Calculated properties

With r²SCAN+rVV10, we obtain for KSb3O4Cl2 (space group Amm2) a crystallographic density D_x of 4.99 g/cm3, a decomposition energy (negative if stable) of 27 meV per atom and a cohesive energy of 3.90 eV atom⁻¹.